With SevenNet-0 (machine-learned potential), we obtain for NbMoAlC (P-6m2) a volume of the conventional unit cell (Z = 2) of 113.8 Å³.
With r²SCAN, we obtain for Si39BC39As (P1) a volume of the conventional unit cell of 834.4 Å³ and a number of formula units Z of 1.
With PET-MAD-S 1.6+D3(BJ) (machine-learned potential), we obtain for W3S4Se2 (Cm) a unit cell volume of 336.6 Å³, a number of formula units Z of 2 and a volume per atom of 18.70 Å³.
Calculations on Na4TlF5 (C2/m) with r²SCAN yield a volume of the conventional unit cell (Z = 2) of 284.0 Å³.
Calculations on HgMg2SeTe2 (I-4m2) with WC yield a volume of the unit cell of 372.9 Å³, a number of atoms in the cell of 12 and a volume per atom of 31.08 Å³.
With GGA-PBEsol, we obtain for BiSb7 (R3m) a unit cell volume (hexagonal axes, Z = 3) of 736.8 Å³ and a volume per atom of 30.70 Å³.
With r2SCAN+rVV10, we obtain for Li2SrPbCl6 (R3) a unit-cell volume (hexagonal axes, Z = 3) of 709.2 Å³ and a volume per atom of 23.64 Å³.
Calculations on ScBSe3 (I-4m2) with PET-MAD-S 1.6 (machine-learned potential) yield a unit cell volume (Z = 2) of 206.5 Å³.
With r²SCAN, we obtain for PbCdSSe (R-3m) a volume of the unit cell (hexagonal axes) of 591.6 Å³ and a number of atoms in the cell of 24.
With GGA-PBEsol, we obtain for Y2ScRh3 (P4/mmm) a unit-cell volume of 109.6 Å³ and a number of formula units Z of 1.
Calculations on Sr3ZnBi2O9 (P-3m1) with SevenNet-0 (machine-learned potential) yield a cell volume (15 atoms) of 221.6 Å³ and a volume per atom of 14.77 Å³.
Calculations on tantalum pentoxide (Cmmm) with PW91 yield a volume of the conventional unit cell (14 atoms) of 196.6 Å³.
Calculations on BaCa2PAs (P4mm) with GGA-PBE yield a unit cell volume (Z = 1) of 183.7 Å³.
Calculations on Rb2CaMgH6 (P4/mmm) with r²SCAN yield a cell volume of 160.4 Å³ and a number of formula units Z of 1.
With r2SCAN+U+rVV10, we obtain for chalcocyanite (copper sulfate) a cell volume V of 266.4 Å³ and a number of formula units Z of 4.
Calculations on Cu2Fe2O3 (I4_1/amd) with PBE+U yield a volume of the conventional unit cell of 375.2 Å³ and a number of formula units Z of 4.